HSE06 predicts that amorphous Te-Ge-Se (34 at.% Ge and 9.9 at.% Se, balance Te) (remark: a learned potential made the glass) has a calculated gap without tail states of 1.318 eV.
r2SCAN+D3 predicts that amorphous As14Si14Te72 (remark: a learned potential made the glass) has a calculated gap without tail states of 1.070 eV.